[DFT-r2SCAN] HfRhPdAg intermetallic (Pmmm, #47): volume of the conventional unit cell (Z = 1) = 64.17 Å³
[r²SCAN+U] cesium barium chromium fluoride CsBaCr3F12 (C2/c, #15): volume of the conventional unit cell = 2103 Å³, number of formula units Z = 8
[DFT-r2SCAN] Fe2Al3Ga intermetallic (C2, #5): volume of the conventional unit cell = 150.3 Å³, number of formula units Z = 2
[DFT-r2SCAN] AlGa6N2As5 (Cm, #8): volume of the conventional unit cell (Z = 2) = 529.2 Å³, volume per atom = 18.90 Å³